First-principles data

| Formula | Symmetry | Method | Result |
|---|---|---|---|
| CsO8Ru2Tl | C2/m | HSE06 | maximum absolute site-projected moment within Ru spheres 0.38 μB; maximum absolute site-projected moment within O spheres 0.10 μB |
| ZnGa2VO6 | C2/c | HSE06 | maximum absolute site-projected moment within V spheres 0.74 μB |